cubic AgMgSb in F-43m was studied in DFT-PBEsol, where its cell length a equals 6.470 Å, its mass density equals 6.229 g/cc, its mean nearest-neighbour distance equals 2.801 Å and its average distance from Sb to its 4 nearest neighbors equals 2.801 Å. Within DFT-PBE, trigonal SSeZn2 in P3m1 (-4.5% (0001) biaxial strain) is found to have a cell length a of 3.771 Å, a lattice parameter c of 6.658 Å, a mass density of 4.898 g/cc, a mean nearest-neighbour distance of 2.351 Å, a shortest bond length from Zn to its first coordination sphere of 2.332 Å and a distance from Zn to its farthest first-shell neighbor of 2.466 Å.